DFT results

1. Na3LaEr2S6 (space group C2/m, no. 12): r²SCAN cell volume 558.7 Å³, number of atoms in the cell 24
2. cadmium(II) oxide (space group I4/m, no. 87): GGA-PBEsol conventional cell volume (Z = 8) 305.4 Å³